Calculated properties

## NaAgTc2O8 (P-3m1)
r²SCAN+SOC results
valence-band spin-splitting energy: 0.00 meV
linear spin-splitting coefficient for holes: 0.00 eV Å
conduction-band spin splitting: 0.00 meV
spin-splitting parameter α of the conduction band: 0.00 eV Å